Computed values

We ran r²SCAN on Al5FeTi (P4/mmm) and found that its bare conduction-electron plasma energy Ep is 3.43 eV, its minimum unscreened plasma energy over polarizations is 3.23 eV, its position of the lowest plasmon resonance is 17.03 eV, its solar absorptance of an opaque sample is 47 %, its visible light transmittance of a 10 nm film is 28 % and its width of the photon-energy range with hyperbolic dispersion is 0.00 eV. We ran r²SCAN on GdC2 (I4/mmm) and found that its bare conduction-electron plasma energy Ep is 5.94 eV, its position of the lowest plasmon resonance is 3.12 eV, its transparency window width above the plasmon energy is 0.26 eV, its negative of the ratio of the real to the imaginary part of the permittivity at 633 nm is 1.3, its solar absorptance of an opaque sample is 26 % and its visible light transmittance of a 10 nm film is 65 %.